Calculated properties

Al at the Ge position (Al(Ge)) (site 1 of 3) in La₂Ni₃PtGe₄ [C222, no. 21] (1 in 12) was studied in SOGGA (remark: doubtful: it includes the strain energy of another functional's geometry), where its substitutional energy equals 0.32 eV.
Na at the Rb position (Na(Rb)) in RbSn₂Br₅ [Fmmm, no. 69] (1 in 4) was studied in SOGGA11 (remark: doubtful: it includes the strain energy of another functional's geometry), where its substitutional energy equals 0.80 eV.
Within PET-OMat-S (machine-learned potential), Sn at the Ta position (Sn(Ta)) in M-type gadolinium orthotantalate [C2/c, no. 15] (1 in 4) is found to have a substitutional energy of 6.21 eV.
Within BEEF-vdW, Pd at the Hg position (Pd(Hg)) in stannite Cu₂HgGeS₄ [I-42m, no. 121] (1 in 4) (remark: doubtful) is found to have a substitutional energy of 0.11 eV.